Calculated properties

Calculations on TiSi2O6 (C2) with r2SCAN yield a volume of the conventional unit cell (18 atoms) of 257.2 Å³.

Calculations on Ti<sub>2</sub>SnCaO<sub>6</sub> (P4/mmm, No. 123) with PBE yield a volume of the conventional unit cell (Z = 1) of 120.2 Å³.